DFT results

With r²SCAN, we obtain for tetragonal BiGaIn5 (#123) an electron occupation of the 5s subshell per indium atom of 1.3, a normalized first moment of the occupied In 5s projected density of states about EF of -4.66 eV, an electron occupation of the 5p subshell per indium atom of 1.7, a normalized first moment of the occupied In 5p projected density of states about EF of -3.57 eV, an electron occupation of the 4s subshell per gallium atom of 1.2 and a normalized first moment of the occupied Ga 4s projected density of states about EF of -5.98 eV.
Calculations on rhombohedral F2KRb (#166) with r²SCAN yield an electron occupation of the 4p subshell per rubidium atom of 6.0, an occupied Rb 4p band center relative to the valence band maximum of -7.28 eV, an electron occupation of the 3p subshell per potassium atom of 6.0, an occupied K 3p band center relative to the valence band maximum of -9.72 eV, an electron occupation of the 2p subshell per fluorine atom of 5.8 and an occupied F 2p band center relative to the valence band maximum of -0.24 eV.
With r²SCAN, we obtain for hexagonal CoLaNi (#187) an electron occupation of the 5d subshell per lanthanum atom of 2.4, a normalized first moment of the occupied La 5d projected density of states about EF of -2.31 eV, an electron occupation of the 4f subshell per lanthanum atom of 0.2, a normalized first moment of the occupied La 4f projected density of states about EF of -1.63 eV, an electron occupation of the 3d subshell per cobalt atom of 7.8 and a normalized first moment of the occupied Co 3d projected density of states about EF of -2.07 eV.
Calculations on orthorhombic AuSnTe3Y (#63) with r2SCAN+rVV10 yield an electron occupation of the 5s subshell per tellurium atom of 1.8, a normalized first moment of the occupied Te 5s projected density of states about EF of -11.51 eV, an electron occupation of the 5p subshell per tellurium atom of 4.5 and a normalized first moment of the occupied Te 5p projected density of states about EF of -2.94 eV.